r²SCAN predicts that CsKRuO₄ in P2₁/m, #11 has a maximum spin moment within an atomic sphere of 0.80 μB. r²SCAN gives CdIn₂GeP₄ in I-42m, #121 a conduction-band effective mass of 0.09 m_0. r2SCAN+SOC gives hole-type charge carriers in IrGa₃ in P4₂/mnm, #136 (remark: The undoped crystal's own electrons and holes change the coefficient by 10 μV/K or more up to 10²⁰ per cm³ at 300 K, up to 10²⁰ at 600 K and up to 10²¹ at 900 K, and the second set's often at heavier doping and lower temperature too. Those values, of which some even have their sign reversed, hang on the gap, and on giving electrons and holes the same relaxation time. HSE06 gives these bands no gap) a 900 K Seebeck coefficient when doped to 1e+18 carriers per cubic centimeter of -37 μV/K, a 900 K Seebeck coefficient when doped to 1e+19 carriers per cubic centimeter of -32 μV/K, a 900 K Seebeck coefficient when doped to 1e+20 carriers per cubic centimeter of 24 μV/K and a 900 K Seebeck coefficient when doped to 1e+21 carriers per cubic centimeter of 134 μV/K. HSE predicts that NaCd2ScF8 in Cmmm has a calculated minimum direct energy gap of 6.63 eV and a calculated fundamental gap including spin–orbit effects of 6.59 eV. r2SCAN+SOC predicts that Cd₂GeSiAs₄ in I-4, #82 has a conduction-band effective mass of 0.05 m_0. HSE06+SOC predicts that n-type carriers in cubic struvite analogue CsMgAsO₄·6H₂O has a maximum S²σ/τ at 300 K of 2.9 ×10¹⁰ W/(m K² s), a maximum S²σ/τ at 600 K of 8.2 ×10¹⁰ W/(m K² s) and a maximum S²σ/τ at 900 K of 15 ×10¹⁰ W/(m K² s). r2SCAN+rVV10 gives KPu₂Br₆ in P-31m, #162 a magnetisation μ0M of 0.38 T. r2SCAN+rVV10 predicts that Pb₁₅BiSe₁₆ in Im-3m, #229 has an incompressibility of 55 GPa. HSE predicts that Hg₂P₂O₇·2H₂O in P-1, #2 has a calculated minimum direct energy gap of 3.81 eV. r2SCAN with HSE06 band edges gives a vacant Pb site (VPb) in PbTeO₃ in P4₁, #76 (in the growth regime where the defect forms most readily) (remark: further charges may be stable) a defect formation energy at the valence band maximum (q = +3) of 0.87 eV, a defect formation energy at the valence band maximum (q = +2) of 1.11 eV, a defect formation energy at the valence band maximum (q = +1) of 2.82 eV, a defect formation energy at the valence band maximum (q = 0) of 3.41 eV and a defect formation energy at the valence band maximum (q = -2) of 5.48 eV. MACE-MPA-0 (machine-learned potential) predicts that InSn in P4/mmm, #123 (at a pressure of 4 GPa) (remark: doubtful: it relaxed to a cell whose proportions differ from the given one's by over 8%) has a lowest optical phonon frequency at Γ (imaginary shown as negative) of 45.87 cm-1. r²SCAN gives rock-salt YP in Fm-3m a ρ_calc of 4.34 g/cc, a cohesive energy of 5.62 eV/atom and an electronic density of states at the Fermi level N(EF) of 0.073 per eV per atom. Experiment gives YP (Fm-3m) a density of 4.32 g/cm³ (X-ray) and a cohesive energy of 1051 kJ/mol (heats of formation). r2SCAN+rVV10 predicts that CsTlIBr in R3m has a Br quadrupolar coupling constant CQ (absolute value) of 0.555 MHz and a highest nuclear quadrupole resonance frequency of bromine of 0.278 MHz. r2SCAN+rVV10 with HSE06 band edges predicts that an Ag interstitial (Agᵢ) in zinc-blende InP in F-43m, #216 has a (+1/0) defect level above the top of the valence band of 1.41 eV and a (+1/0) defect level below the bottom of the conduction band of 0.01 eV. r²SCAN predicts that CaMg₄Pd₅ in P4/mmm, #123 has a ⟨ε2^inter⟩ (800–2500 nm) of 27. r²SCAN predicts that Sc₃Se₄ in Cmmm, #65 has a net magnetic moment μ of 0.0 Bohr magnetons per atom. GGA-PBEsol predicts that BaNa₂HfSe₃S in Cm, #8 has a formation energy per atom of -1.4 eV/atom. r2SCAN+rVV10 predicts that I4/mmm TiAl3(101) on I4/mcm Zr2Si(211) has an ideal work of separation (W_sep) of 3.31 J/m^2 and a shortest nearest-neighbor distance across the interface of 2.39 Å. GGA-PBEsol gives a (11-20) slab of FrLuSe₂ in R-3m, #166 (6.2 Å slab) a γ_surf of 0.6 J/m^2. r²SCAN gives KZn₂(BO₃)Cl₂ in R32, #155 a powder SHG coefficient of 0.42 pm/V, a largest second-harmonic generation d coefficient for all-parallel polarisations of 0.60 pm/V and a nonlinear optical Miller delta δM of 0.152 pm/V. r2SCAN+rVV10 gives amorphous Si–P–Li–O (24.3 at.% Si, 6.2 at.% P, 3.8 at.% Li and 65.8 at.% O) (remark: a learned potential made the glass; this method failed its lab check; its conductivities tend to be low) a harmonic Allen-Feldman heat conductivity at 300 K of 0.822 W/(m K) and a Dth at 300 K of 0.479 mm²/s. HSE gives Mo₂CSi in P-6m2, #187 an electronic density of states near the Fermi level (within about 0.4 eV) of 0.349 states/eV per atom. MACE-MPA-0+D3(BJ) (machine-learned potential) gives Zn₂SeTe in Cm, #8 a Voigt–Reuss–Hill shear modulus of 22.59 GPa, a polycrystalline Young's modulus (Hill) of 59.76 GPa, a Poisson's ratio (Voigt–Reuss–Hill average) of 0.323, a speed of sound (longitudinal, polycrystalline) of 3.963 km/s, a transverse sound velocity vt of the polycrystalline aggregate of 2.028 km/s and a θD from elastic constants of 229.8 K. GGA-PBEsol gives InBP₂ in R3m, #160 (+2.4% uniaxial strain parallel to [1-100]) a V/N of 18 Å^3/atom. r²SCAN gives LiBaClF2 in Cmcm a Vzz(Li) of -0.39 ×10²¹ V/m², a Li quadrupolar asymmetry parameter ηQ of 0.10, a Li quadrupolar coupling constant CQ (absolute value) of 0.378 MHz, a highest nuclear quadrupole resonance frequency of lithium of 0.189 MHz, a Vzz(Ba) of 7.37 ×10²¹ V/m² and a Ba quadrupolar asymmetry parameter ηQ of 0.29. GGA-PBEsol predicts that HfScAu₈Zn₂ in P-1, #2 (at a pressure of 3 GPa) has a lowest optical phonon frequency at Γ (imaginary shown as negative) of 43.52 cm-1. DFT-LDA predicts that Cu₂O in Fm-3m, #225 has a lowest optical phonon frequency at Γ (imaginary shown as negative) of -294.1 cm-1. r²SCAN gives Ba2InGa3 in Cm an intraband plasma frequency of 2.19 eV, a Fermi velocity vF (rms) of 5.42 ×10⁵ m/s, a ρ·λ of 58.4 ×10⁻¹⁶ Ω m², a ħω_p,min of 1.78 eV, an ωp,max of 2.55 eV and a product of resistivity and electron mean free path along the most favourable axis of 43.6 ×10⁻¹⁶ Ω m². r²SCAN predicts that BaAs2O6 in P-31m has a n(Ba 5p) per atom summed over filled states of 5.9, a Ba 5p-band center vs. VBM (occupied states) of -9.68 eV, a n(As 4s) per atom summed over filled states of 0.7, an As 4s-band center vs. VBM (occupied states) of -9.05 eV, a n(As 4p) per atom summed over filled states of 1.2 and an As 4p-band center vs. VBM (occupied states) of -4.84 eV. r2SCAN+rVV10 gives C2H8MnN10 in P21 a stiffness matrix element C44 of 6.3 GPa, a stiffness matrix element C55 of 8.7 GPa, a stiffness matrix element C66 of 9.5 GPa, a stiffness matrix element C15 of -1.3 GPa, a stiffness matrix element C25 of -0.7 GPa and a stiffness matrix element C35 of 2.2 GPa. r2SCAN+SOC predicts that La₃Au₂Ag₃ in P-62m, #189 has an electronic density of states near the Fermi level (within about 0.2 eV) of 0.737 states/eV per atom. r²SCAN gives Ca₅Ga₂N₄ in Cmce, #64 (absolute temperature 600 K) (remark: metallic, and in good metals electrons carry most of the heat; the lattice part leaves out scattering by electrons, so may be too high) an a-axis κph within one 100 nm crystallite of 2.0 W/(m K), a b-axis κph within one 100 nm crystallite of 2.0 W/(m K) and a lattice thermal conductivity κL of an individual 100 nm crystallite along the c axis of 1.7 W/(m K).